First-principles data

Task: estimate the HSE result for triclinic yttrium palladium fluoride (YPdF5) (P-1, No. 2).
Answer: high-frequency dielectric constant 2.28, refractive index 1.51, refractive index anisotropy (Δn) 0.133, electronic zero-frequency reflectivity R(0) 0.041 and α_el 8.24 Å³ per formula unit

Task: estimate the r2SCAN+U and HSE06 result for BaCoTeO5 (C2/c) (remark: has imaginary modes).
Answer: high-frequency dielectric constant 3.68, ionic dielectric constant ε_ion 8.18, refractive index 1.92, refractive index anisotropy (Δn) 0.072, electronic zero-frequency reflectivity R(0) 0.099 and α_el 13.0 Å³ per formula unit

Q: What does HSE give for La3Y5O12 (P1)?
A: The high-frequency dielectric constant is 3.64, the refractive index is 1.91, the refractive index anisotropy (Δn) is 0.003, the electronic zero-frequency reflectivity R(0) is 0.097 and the α_el is 36.2 Å³ per formula unit.

Task: estimate the HSE result for monoclinic calcium niobium fluoride (CaNb2F12) (C2, No. 5).
Answer: high-frequency dielectric constant 2.19, refractive index 1.48, refractive index anisotropy (Δn) 0.007, electronic zero-frequency reflectivity R(0) 0.037 and α_el 14.4 Å³ per formula unit

Task: estimate the r2SCAN and r2SCAN+rVV10 result for orthorhombic barium yttrium gallium sulfide (Ba2YGaS5) (Cmc2_1, No. 36).
Answer: high-frequency dielectric constant 5.12, ionic dielectric constant ε_ion 6.72, refractive index 2.26, refractive index anisotropy (Δn) 0.102, electronic zero-frequency reflectivity R(0) 0.150 and α_el 32.3 Å³ per formula unit

Task: estimate the r2SCAN+U and HSE06 result for orthorhombic copper cobalt gallium oxide (CuCoGaO4) (Imma, No. 74).
Answer: high-frequency dielectric constant 6.94, ionic dielectric constant ε_ion 5.39, refractive index 2.63, refractive index anisotropy (Δn) 0.236, electronic zero-frequency reflectivity R(0) 0.202 and α_el 11.4 Å³ per formula unit

Task: estimate the r²SCAN result for trigonal GeInO3 (P-31m, No. 162).
Answer: high-frequency dielectric constant 3.84, ionic dielectric constant ε_ion 4.93, refractive index 1.96, refractive index anisotropy (Δn) 0.093, electronic zero-frequency reflectivity R(0) 0.105 and α_el 8.46 Å³ per formula unit

Q: What does r2SCANh give for orthorhombic copper tantalum oxide (CuTa3O8) (Ibam, No. 72)?
A: The high-frequency dielectric constant is 5.48, the lowest zone-center optical phonon frequency is 54 cm^-1 and the maximum phonon frequency ω_max at Γ (with NAC) is 873 cm^-1.